Simulation summary

In<sub>0.25</sub>Ga<sub>0.75</sub>As/GaAs(001) heterojunction with an interfacial F interstitial, 1.56×10¹⁴ per cm² / HSE06 / energy relative to the main interface site (as an interstitial, in the interior of GaAs) 0.19 eV / energy relative to the main interface site (as an interstitial, in the interface) 0.00 eV / energy relative to the main interface site (as an interstitial, in the interior of In0.25Ga0.75As) 0.00 eV
interfacial tin impurity on silicon lattice sites, TiSi(010) on Si(110), 1.59×10¹⁴ per cm² / HSE06 (remark: the contact is strongly strained; an idealized interface; the same calculation in r2SCAN failed its lab check) / energy relative to the main interface site (in place of Si, in the interior of Si) 0.80 eV / energy relative to the main interface site (in place of Si, in the third atomic layer of Si) 0.69 eV / energy relative to the main interface site (in place of Si, in the first atomic layer of Si) 0.00 eV / energy relative to the main interface site (in place of Si, in the interior of TiSi) 2.40 eV
Be incorporated on Al or Ga sites at the Al<sub>0.25</sub>Ga<sub>0.75</sub>N/GaN(0001) heterojunction interface, 2.85×10¹⁴ per cm² / HSE06 / energy relative to the main interface site (in place of Ga, in the interior of GaN) 0.00 eV / energy relative to the main interface site (in place of Ga, in the third atomic layer of GaN) 0.00 eV / energy relative to the main interface site (in place of Al, in the second atomic layer of Al0.25Ga0.75N) 0.00 eV / energy relative to the main interface site (in place of Al, in the interior of Al0.25Ga0.75N) 0.03 eV
C_Ge at the GaAs/Ge(110) heterointerface, 1.46×10¹⁴ per cm² / r2SCAN / energy relative to the main interface site (in place of Ge, in the interior of Ge) 0.21 eV / energy relative to the main interface site (in place of Ge, in the fourth atomic layer of Ge) 0.20 eV / energy relative to the main interface site (in place of Ge, in the second atomic layer of Ge) 0.18 eV / energy relative to the main interface site (in place of Ge, in the first atomic layer of Ge) 0.00 eV
Sc incorporated on Al or Ga sites at the AlN/GaN(0001) heterojunction interface, 2.85×10¹⁴ per cm² / HSE06 / energy relative to the main interface site (in place of Ga, in the interior of GaN) 0.09 eV / energy relative to the main interface site (in place of Ga, in the third atomic layer of GaN) 0.09 eV / energy relative to the main interface site (in place of Al, in the second atomic layer of AlN) 0.00 eV / energy relative to the main interface site (in place of Al, in the interior of AlN) -0.04 eV
In substituting for Si at the Si(001)/SiO<sub>2</sub> interface (graded model), 1.69×10¹⁴ per cm² / HSE06 (remark: energies inside the insulator are largely the cost of charging the slab; a lone dopant may differ; an idealized interface; this method failed its lab check) / energy relative to the main interface site (in place of Si, in the interior of Si) 0.42 eV / energy relative to the main interface site (in place of Si, in the third atomic layer of Si) 0.16 eV / energy relative to the main interface site (in place of Si, in the second atomic layer of Si) 0.00 eV
interfacial gallium impurity on silicon lattice sites, Er<sub>3</sub>Si<sub>5</sub>(11-21) on Si(001), 1.69×10¹⁴ per cm² / r2SCAN (remark: an idealized interface; this method failed its lab check) / energy relative to the main interface site (as an interstitial, in the interface) 0.00 eV / energy relative to the main interface site (in place of Si, in the interior of Er3Si5) 0.09 eV
S substituting for Ge or Si at the Si<sub>0.5</sub>Ge<sub>0.5</sub>/Si(001) heterointerface, 1.69×10¹⁴ per cm² / r2SCAN (remark: the alloy is an ordered stand-in) / energy relative to the main interface site (in place of Si, in the interior of Si) 0.03 eV / energy relative to the main interface site (in place of Si, in the sixth atomic layer of Si) 0.03 eV / energy relative to the main interface site (in place of Si, in the third atomic layer of Si) 0.03 eV / energy relative to the main interface site (in place of Si, in the first atomic layer of Si) 0.01 eV / energy relative to the main interface site (in place of Ge, in the first atomic layer of Si0.5Ge0.5) 0.03 eV / energy relative to the main interface site (in place of Ge, in the second atomic layer of Si0.5Ge0.5) 0.00 eV
interfacial selenium impurity on silicon lattice sites, NiSi(010) on Si(001), 1.69×10¹⁴ per cm² / HSE06 (remark: a lone dopant may differ; an idealized interface; the same calculation in r2SCAN failed its lab check) / energy relative to the main interface site (in place of Si, in the interior of Si) 1.38 eV / energy relative to the main interface site (in place of Si, in the third atomic layer of Si) 0.54 eV / energy relative to the main interface site (in place of Si, in the second atomic layer of Si) 0.00 eV / energy relative to the main interface site (in place of Si, in the interior of NiSi) 1.26 eV
Ge(001)/NiGe(001) heterointerface with N atoms occupying Ge sites, 1.03×10¹⁴ per cm² / r2SCAN (remark: another sort of site lies lower; the contact is strongly strained; an idealized interface; this method failed its lab check) / energy relative to the main interface site (in place of Ge, in the interior of Ge) 1.88 eV / energy relative to the main interface site (in place of Ge, in the seventh atomic layer of Ge) 1.72 eV / energy relative to the main interface site (in place of Ge, in the third atomic layer of Ge) 0.79 eV / energy relative to the main interface site (in place of Ge, in the second atomic layer of Ge) 0.30 eV / energy relative to the main interface site (in place of Ge, in the first atomic layer of Ge) 0.00 eV / energy relative to the main interface site (as an interstitial, in the interface) -0.18 eV
interfacial boron impurity on silicon lattice sites, TiSi(101) on Si(001), 1.69×10¹⁴ per cm² / HSE06 (remark: a lone dopant may differ; an idealized interface; the same calculation in r2SCAN failed its lab check) / energy relative to the main interface site (in place of Si, in the interior of Si) 0.85 eV / energy relative to the main interface site (in place of Si, in the third atomic layer of Si) 0.39 eV / energy relative to the main interface site (in place of Si, in the first atomic layer of Si) 0.00 eV / energy relative to the main interface site (in place of Si, in the interior of TiSi) 0.42 eV
B in place of Ge or Si at the interface of NiSi0.5Ge0.5(10-1) on Si0.5Ge0.5(111), 1.88×10¹⁴ per cm² / HSE06 (remark: an idealized interface; the same calculation in r2SCAN failed its lab check) / energy relative to the main interface site (in place of Si, in the interior of Si0.5Ge0.5) 0.77 eV / energy relative to the main interface site (in place of Si, in the third atomic layer of Si0.5Ge0.5) 0.42 eV / energy relative to the main interface site (in place of Ge, in the first atomic layer of Si0.5Ge0.5) 0.00 eV / energy relative to the main interface site (in place of Ge, in the interior of NiSi0.5Ge0.5) 1.15 eV